Computed values

With PBEsol, we obtain for trigonal Co2Ni (P-3m1, #164) a unit cell volume of 31.12 Å³ and a number of formula units Z of 1.
With BEEF-vdW, we obtain for trigonal TaPdTe3S (P3m1, #156) a conventional cell volume (Z = 1) of 156.8 Å³.
Calculations on tetragonal Ga2AsS (P4/mmm, #123) with r2SCAN yield a volume of the unit cell (Z = 1) of 72.68 Å³.
With PBE, we obtain for monoclinic LaTiTaO6 (C2/c, #15) a unit cell volume of 498.2 Å³ and a number of atoms in the cell of 36.
With HISS, we obtain for ZrAgIn (F-43m) a unit cell volume of 269.2 Å³, a number of atoms in the cell of 12 and a volume per atom of 22.43 Å³.
With MS0, we obtain for tetragonal Cd3Cu (P4/mmm, #123) a conventional cell volume (4 atoms) of 72.71 Å³.
With r2SCAN, we obtain for monoclinic In3HfF7 (Cm, #8) a unit cell volume of 437.8 Å³ and a number of atoms in the cell of 22.
With PBEsol, we obtain for Ru4IrNi3 (Fmm2) a cell volume (Z = 4) of 398.5 Å³ and a volume per atom of 12.45 Å³.
With HSE06, we obtain for orthorhombic VO (vanadium monoxide) (Pmmn, #59) a cell volume V of 39.40 Å³, a number of formula units Z of 2 and a volume per atom of 9.850 Å³.
With r2SCAN, we obtain for KCuO2 (Cmcm) a volume of the conventional unit cell of 276.3 Å³ and a number of atoms in the cell of 16.
Calculations on orthorhombic Cs2CoPt2Se4 (Fmmm, #69) with r2SCAN+rVV10 yield a cell volume of 1011 Å³, a number of atoms in the cell of 36 and a volume per atom of 28.08 Å³.
With rMS-RPBEl, we obtain for tetragonal V2Ru (I4/mmm, #139) a volume of the unit cell (6 atoms) of 79.69 Å³.
With PET-OMat-S (machine-learned potential), we obtain for In5AlN6 (P31m) a unit cell volume of 180.3 Å³ and a number of atoms in the cell of 12.
Calculations on rhombohedral Na12LiTl6 (R-3, #148) with r2SCAN+rVV10 yield a unit cell volume (hexagonal axes) of 1601 Å³, a number of atoms in the cell of 57 and a volume per atom of 28.09 Å³.
Calculations on rhombohedral Ag3Cu3Al2 (R-3m, #166) with EAM (force field) yield a unit cell volume (hexagonal axes) of 368.2 Å³ and a number of atoms in the cell of 24.
Calculations on monoclinic Ba2BeO3 (C2/m, #12) with r2SCAN yield a unit cell volume (24 atoms) of 412.3 Å³.
Calculations on cubic CdTe2 (Pa-3, #205) with r2SCAN+rVV10 yield a volume of the unit cell (12 atoms) of 369.1 Å³.
With r2SCAN+rVV10, we obtain for Ta2Se3S (P-6m2) a volume of the unit cell of 260.3 Å³ and a number of formula units Z of 2.
With MS2, we obtain for zinc-blende SiSn a cell volume (8 atoms) of 216.0 Å³.
With PBEsol, we obtain for trigonal Hf2S (dihafnium sulfide) (P-3m1, #164) a volume of the unit cell (3 atoms) of 56.36 Å³.
With PET-OMAD-S (machine-learned potential), we obtain for hexagonal YPd2Tl3 (P6/mmm, #191) a cell volume of 132.8 Å³ and a number of formula units Z of 1.
With PBEsol, we obtain for cubic ZrTiO4 (zirconium titanate) (F-43m, #216) a cell volume of 655.2 Å³ and a number of atoms in the cell of 24.
With r2SCAN, we obtain for Nd3Pt3Bi4 (R3m) a volume of the unit cell (hexagonal axes) of 840.3 Å³ and a number of formula units Z of 3.
With r2SCAN+rVV10, we obtain for triclinic MoSe4 (P1, #1) a conventional cell volume of 1797 Å³ and a number of formula units Z of 15.
Calculations on rhombohedral CuAgV2O6 (R3, #146) with PBE0 (remark: doubtful: it relaxed to a cell whose proportions differ from the given one's by over 8%) yield a conventional cell volume (hexagonal axes) of 354.1 Å³ and a number of atoms in the cell of 30.
Calculations on tetragonal CdMg4SSe4 (I-4m2, #119) with HISS yield a unit cell volume of 516.7 Å³, a number of atoms in the cell of 20 and a volume per atom of 25.84 Å³.
Calculations on AlB2-type lutetium diboride with PBE+rVV10L yield a cell volume V of 33.36 Å³ and a number of atoms in the cell of 3.
With r2SCAN, we obtain for triclinic Mo2As3P (P1, #1) a unit-cell volume of 198.1 Å³ and a number of formula units Z of 2.
Calculations on triclinic K5Na(IO3)6 (P1, #1) with r2SCAN yield a cell volume V of 1048 Å³ and a number of formula units Z of 2.
With r2SCAN+rVV10, we obtain for orthorhombic Cs2PtAs (Amm2, #38) a volume of the unit cell (16 atoms) of 561.8 Å³.
Calculations on β-MoNi4 with PBEsol yield a conventional cell volume of 112.2 Å³, a number of atoms in the cell of 10 and a volume per atom of 11.22 Å³.
Calculations on triclinic Ge8Se7S (P-1, #2) with r2SCAN+rVV10 yield a conventional cell volume of 747.5 Å³ and a number of formula units Z of 2.